DFT results

With r2SCAN with HSE06 band edges, we obtain for a missing B atom in Ca3SbBO3 (No. 194) (Δμ at the growth limit of lowest defect ΔHf) (remark: further charges may be stable) a defect formation energy at the valence band maximum (q = +1) of 8.65 eV, a defect formation energy at the valence band maximum (q = -1) of 8.25 eV, a defect formation energy at the valence band maximum (q = -2) of 8.79 eV and a defect formation energy at the valence band maximum (q = -3) of 9.79 eV. Calculations on interstitial H in CuPt-type In0.5Ga0.5P (Δμ at the growth limit of lowest defect ΔHf) with r2SCAN with HSE06 band edges yield a defect formation energy at the valence band maximum (q = +1) of 0.90 eV, a defect formation energy at the valence band maximum (q = 0) of 2.25 eV and a defect formation energy at the valence band maximum (q = -1) of 3.15 eV. Calculations on F on O's site in SrCa3Hf4O12 (Pm) (site 1b at 0.09 0.5 0.49, in the growth that favours it most) with r2SCAN with HSE06 band edges yield a defect formation energy at the valence band maximum (q = +1) of -4.13 eV and a defect formation energy at the valence band maximum (q = -1) of 7.85 eV. Calculations on F on S's site in CsSmSiS4 (P212121) (site 4a at 0.05 0.51 0.09, in the growth that favours it most) with r2SCAN+rVV10 with HSE06 band edges yield a defect formation energy at the valence band maximum (q = +1) of -1.07 eV and a defect formation energy at the valence band maximum (q = -1) of 4.62 eV. With r2SCAN+rVV10 with HSE06 band edges, we obtain for a S antisite on the Te site in Bi2TeS2 (No. 160) (Δμ at the growth limit of lowest defect ΔHf) a defect formation energy at the valence band maximum (q = +2) of 0.13 eV and a defect formation energy at the valence band maximum (q = 0) of 0.07 eV. With r2SCAN with HSE06 band edges, we obtain for the Mg self-interstitial in CaMgP2O7 (No. 2) (Δμ at the growth limit of lowest defect ΔHf) (remark: further charges may be stable) a defect formation energy at the valence band maximum (q = +2) of -4.24 eV, a defect formation energy at the valence band maximum (q = +1) of 1.22 eV and a defect formation energy at the valence band maximum (q = 0) of 6.14 eV. Calculations on a N-for-Se substitution in Ba2P2Se6 (No. 14) (Wyckoff 4e, fractional coordinates (0.15, 0.2, 0.96), defect formation energy minimized over allowed chemical potentials) with r2SCAN+rVV10 with HSE06 band edges yield a defect formation energy at the valence band maximum (q = +1) of 2.24 eV, a defect formation energy at the valence band maximum (q = 0) of 2.48 eV and a defect formation energy at the valence band maximum (q = -1) of 3.38 eV. With r2SCAN with HSE06 band edges, we obtain for a missing S atom in Ag2HgSiS4 (No. 31) (Wyckoff site 2a, (x, y, z) = (0, 0.39, 0.87), atomic chemical potentials minimizing the defect formation energy) (remark: further charges may be stable) a defect formation energy at the valence band maximum (q = +2) of 0.32 eV, a defect formation energy at the valence band maximum (q = +1) of 1.53 eV and a defect formation energy at the valence band maximum (q = 0) of 1.37 eV. With r2SCAN+rVV10 with HSE06 band edges, we obtain for a S-for-Br substitution in Y6PdBr10 (No. 2) (2i site, fractional coordinates 0.45, 0.82, 0.09, growth regime where this defect forms most readily) (remark: further charges may be stable) a defect formation energy at the valence band maximum (q = -1) of 0.94 eV. Calculations on a missing La atom in LaTa3O9 (No. 62) (Δμ at the growth limit of lowest defect ΔHf) with r2SCAN with HSE06 band edges yield a defect formation energy at the valence band maximum (q = +3) of 3.33 eV, a defect formation energy at the valence band maximum (q = +1) of 4.07 eV, a defect formation energy at the valence band maximum (q = 0) of 5.52 eV, a defect formation energy at the valence band maximum (q = -1) of 6.24 eV and a defect formation energy at the valence band maximum (q = -3) of 8.43 eV. Calculations on a missing Te atom in CuGaTeS (No. 9) (Δμ at the growth limit of lowest defect ΔHf) with r2SCAN with HSE06 band edges (remark: further charges may be stable) yield a defect formation energy at the valence band maximum (q = -4) of 7.57 eV. Calculations on a missing Te atom in ordered Hg0.5Zn0.5Te (No. 115) (Δμ at the growth limit of lowest defect ΔHf) with r2SCAN+rVV10 with HSE06 band edges (remark: further charges may be stable) yield a defect formation energy at the valence band maximum (q = +2) of 1.09 eV, a defect formation energy at the valence band maximum (q = 0) of 1.43 eV, a defect formation energy at the valence band maximum (q = -1) of 2.57 eV, a defect formation energy at the valence band maximum (q = -2) of 3.77 eV and a defect formation energy at the valence band maximum (q = -3) of 4.96 eV. Calculations on the S self-interstitial in ordered Hg0.25Cd0.75S (No. 215) (Δμ at the growth limit of lowest defect ΔHf) with r2SCAN+rVV10 with HSE06 band edges yield a defect formation energy at the valence band maximum (q = +4) of 1.36 eV, a defect formation energy at the valence band maximum (q = +3) of 0.85 eV, a defect formation energy at the valence band maximum (q = +2) of 0.67 eV, a defect formation energy at the valence band maximum (q = +1) of 0.91 eV and a defect formation energy at the valence band maximum (q = 0) of 1.51 eV. With r2SCAN with HSE06 band edges, we obtain for a Sn-for-Ga substitution in AgGaSiS4 (No. 82) (Δμ at the growth limit of lowest defect ΔHf) a defect formation energy at the valence band maximum (q = +1) of -1.02 eV, a defect formation energy at the valence band maximum (q = 0) of 1.06 eV and a defect formation energy at the valence band maximum (q = -1) of 3.28 eV. Calculations on a S antisite on the Te site in Cu2HfTe2S (No. 12) (4i site, fractional coordinates 0.07, 0, 0.79, growth regime where this defect forms most readily) with r2SCAN with HSE06 band edges yield a defect formation energy at the valence band maximum (q = 0) of 0.24 eV. Calculations on a F-for-S substitution in Li3TlTiS4 (No. 215) (Δμ at the growth limit of lowest defect ΔHf) with r2SCAN+rVV10 with HSE06 band edges yield a defect formation energy at the valence band maximum (q = +1) of -0.66 eV, a defect formation energy at the valence band maximum (q = 0) of 2.01 eV and a defect formation energy at the valence band maximum (q = -1) of 5.49 eV.